DFT results

DFT (r2SCAN) gives Fe2 Ir1 Zr3 (P4/mmm, No. 123) a resistivity times mean free path along worst axis of 17.4 ×10⁻¹⁶ Ω m² and a spin polarisation of current of 49 %. DFT (r2SCAN) predicts that Ba1 Ga1 Sn1 Zn2 (I4mm, No. 107) has a resistivity times mean free path along worst axis of 21.2 ×10⁻¹⁶ Ω m². DFT (r2SCAN) predicts that Ag1 B1 Rh2 (R3m, No. 160) has a resistivity times mean free path along worst axis of 12.6 ×10⁻¹⁶ Ω m². DFT (r2SCAN) gives Ti4V2Mo (R-3m) a resistivity times mean free path along worst axis of 20.1 ×10⁻¹⁶ Ω m².